Simulation summary

formula	space group	functional	result	experiment
CaPt2Al5	Immm	r2SCAN	E above hull 48 meV atom⁻¹; crystal binding energy relative to isolated atoms 4.79 eV atom⁻¹; density of states at the Fermi level 0.27 per eV per atom; bare Sommerfeld coefficient 5.12 mJ/(mol K²); mass density 6.43 g/cm^3; energy of formation including the spin-orbit interaction -0.860 eV atom⁻¹	-
Nb6RuIr5	C2/m	r2SCAN	E above hull 47 meV atom⁻¹; crystal binding energy relative to isolated atoms 7.22 eV atom⁻¹; density of states at the Fermi level 0.82 per eV per atom; bare Sommerfeld coefficient 23.2 mJ/(mol K²); mass density 14.15 g/cm^3; energy of formation including the spin-orbit interaction -0.508 eV atom⁻¹	-
NbNiPt5	P4/mmm	r2SCAN	E above hull 50 meV atom⁻¹; crystal binding energy relative to isolated atoms 6.07 eV atom⁻¹; density of states at the Fermi level 0.62 per eV per atom; bare Sommerfeld coefficient 10.15 mJ/(mol K²); mass density 17.19 g/cm^3; energy of formation including the spin-orbit interaction -0.403 eV atom⁻¹	-
BaSr2Pd	Cmcm	r²SCAN+rVV10	E above hull 22 meV atom⁻¹; crystal binding energy relative to isolated atoms 2.96 eV atom⁻¹; density of states at the Fermi level 0.50 per eV per atom; bare Sommerfeld coefficient 4.76 mJ/(mol K²); mass density 4.27 g/cm^3	-
Rb6CeCl8	Fm-3m	r²SCAN+U	E above hull 48 meV atom⁻¹; density of states at the Fermi level 0.41 per eV per atom; bare Sommerfeld coefficient 14.4 mJ/(mol K²); mass density 2.64 g/cm^3	-
Cr2MnZnN	Amm2	r2SCAN	E above hull 48 meV atom⁻¹; crystal binding energy relative to isolated atoms 3.63 eV atom⁻¹; density of states at the Fermi level 0.19 per eV per atom; bare Sommerfeld coefficient 2.20 mJ/(mol K²); mass density 6.31 g/cm^3	-
BaPd4BiAs2	P4/mmm	r2SCAN	E above hull 90 meV atom⁻¹; crystal binding energy relative to isolated atoms 3.88 eV atom⁻¹; density of states at the Fermi level 0.53 per eV per atom; bare Sommerfeld coefficient 10.00 mJ/(mol K²); mass density 8.57 g/cm^3; energy of formation including the spin-orbit interaction -0.546 eV atom⁻¹	-
Sr2PdSn3	Cm	r2SCAN	E above hull 63 meV atom⁻¹; crystal binding energy relative to isolated atoms 3.59 eV atom⁻¹; density of states at the Fermi level 0.27 per eV per atom; bare Sommerfeld coefficient 3.78 mJ/(mol K²); mass density 6.38 g/cm^3; energy of formation including the spin-orbit interaction -0.679 eV atom⁻¹	-
La4NiAl	P21/m	r2SCAN	E above hull 58 meV atom⁻¹; crystal binding energy relative to isolated atoms 4.22 eV atom⁻¹; density of states at the Fermi level 0.95 per eV per atom; bare Sommerfeld coefficient 13.44 mJ/(mol K²); mass density 6.12 g/cm^3	-
Ba3Ga4Al2	C2/m	r2SCAN	E above hull 32 meV atom⁻¹; crystal binding energy relative to isolated atoms 3.20 eV atom⁻¹; density of states at the Fermi level 0.47 per eV per atom; bare Sommerfeld coefficient 10.08 mJ/(mol K²); mass density 4.86 g/cm^3	-
Ni5Cu6	C2/m	r2SCAN	E above hull 50 meV atom⁻¹; crystal binding energy relative to isolated atoms 4.19 eV atom⁻¹; density of states at the Fermi level 0.82 per eV per atom; bare Sommerfeld coefficient 21.2 mJ/(mol K²); mass density 9.31 g/cm^3	-
NaBeVSe3	Cmcm	r2SCAN	E above hull 53 meV atom⁻¹; crystal binding energy relative to isolated atoms 3.88 eV atom⁻¹; density of states at the Fermi level 0.05 per eV per atom; bare Sommerfeld coefficient 0.72 mJ/(mol K²); mass density 4.35 g/cm^3	-
Ni9Ga2Sn	P4/mmm	r2SCAN	E above hull 9 meV atom⁻¹; crystal binding energy relative to isolated atoms 4.46 eV atom⁻¹; density of states at the Fermi level 0.59 per eV per atom; bare Sommerfeld coefficient 16.7 mJ/(mol K²); mass density 9.40 g/cm^3; energy of formation including the spin-orbit interaction -0.221 eV atom⁻¹	-
Ca2CuZn3	Fmmm	r2SCAN	E above hull 39 meV atom⁻¹; crystal binding energy relative to isolated atoms 2.31 eV atom⁻¹; density of states at the Fermi level 0.52 per eV per atom; bare Sommerfeld coefficient 7.32 mJ/(mol K²); mass density 4.45 g/cm^3	-
Pd5Pt5Au2	P-1	r2SCAN	E above hull 55 meV atom⁻¹; crystal binding energy relative to isolated atoms 4.65 eV atom⁻¹; density of states at the Fermi level 1.36 per eV per atom; bare Sommerfeld coefficient 38.5 mJ/(mol K²); mass density 17 g/cm^3; energy of formation including the spin-orbit interaction -0.019 eV atom⁻¹	-
TiMnIrZn	F-43m	r2SCAN	E above hull 29 meV atom⁻¹; crystal binding energy relative to isolated atoms 4.64 eV atom⁻¹; density of states at the Fermi level 0.59 per eV per atom; bare Sommerfeld coefficient 5.52 mJ/(mol K²); mass density 10.43 g/cm^3; energy of formation including the spin-orbit interaction -0.512 eV atom⁻¹	-
K2Pu2I2Cl5	I4/mmm	r²SCAN+rVV10	E above hull 103 meV atom⁻¹; crystal binding energy relative to isolated atoms 3.81 eV atom⁻¹; density of states at the Fermi level 0.56 per eV per atom; bare Sommerfeld coefficient 14.6 mJ/(mol K²); mass density 3.81 g/cm^3; energy of formation including the spin-orbit interaction -2.058 eV atom⁻¹	-
Mn2Ir5AlB2	P4/mbm	r2SCAN	E above hull 0.0 meV atom⁻¹; crystal binding energy relative to isolated atoms 6.38 eV atom⁻¹; density of states at the Fermi level 0.25 per eV per atom; bare Sommerfeld coefficient 5.9 mJ/(mol K²); mass density 14.68 g/cm^3; energy of formation including the spin-orbit interaction -0.553 eV atom⁻¹	-
Sr3Pt2Ge2	Immm	r2SCAN	E above hull 86 meV atom⁻¹; crystal binding energy relative to isolated atoms 4.33 eV atom⁻¹; density of states at the Fermi level 0.66 per eV per atom; bare Sommerfeld coefficient 10.85 mJ/(mol K²); mass density 7.14 g/cm^3; energy of formation including the spin-orbit interaction -0.803 eV atom⁻¹	-
Mn	Im-3m	r2SCAN	E above hull 0.0 meV atom⁻¹; crystal binding energy relative to isolated atoms 3.23 eV atom⁻¹; density of states at the Fermi level 0.71 per eV per atom; bare Sommerfeld coefficient 1.66 mJ/(mol K²); mass density 6.11 g/cm^3	density = 6.24 g/cm³ (δ, high-temperature phase, first solid formed on freezing); Mn (I-43m): cohesive energy = 279 kJ/mol, Sommerfeld coefficient = 14 mJ/(mol K²) (low-temperature calorimetry)
Ca2MgCu3	P63/mmc	r2SCAN	E above hull 89 meV atom⁻¹; crystal binding energy relative to isolated atoms 2.95 eV atom⁻¹; density of states at the Fermi level 0.61 per eV per atom; bare Sommerfeld coefficient 8.64 mJ/(mol K²); mass density 4.21 g/cm^3	-
MoCr4Ga	F-43m	r2SCAN	E above hull 293 meV atom⁻¹; crystal binding energy relative to isolated atoms 3.52 eV atom⁻¹; density of states at the Fermi level 0.56 per eV per atom; bare Sommerfeld coefficient 7.86 mJ/(mol K²); mass density 8.19 g/cm^3	-
Ti8C3N2	C2/m	r2SCAN	E above hull 17 meV atom⁻¹; crystal binding energy relative to isolated atoms 6.55 eV atom⁻¹; density of states at the Fermi level 0.44 per eV per atom; bare Sommerfeld coefficient 13.5 mJ/(mol K²); mass density 4.74 g/cm^3	-
La4CuN2	Cmcm	r2SCAN	E above hull 86 meV atom⁻¹; crystal binding energy relative to isolated atoms 5.03 eV atom⁻¹; density of states at the Fermi level 0.61 per eV per atom; bare Sommerfeld coefficient 10.15 mJ/(mol K²); mass density 6.66 g/cm^3	-